Simulation summary

Task: estimate the r²SCAN+rVV10 result for C at the B position (CB) (9-fold site) in Fe3B4 (Immm, no. 71) (1 out of 20) (remark: doubtful: it includes the strain energy of another functional's geometry).
Answer: ΔE_sub 1.90 eV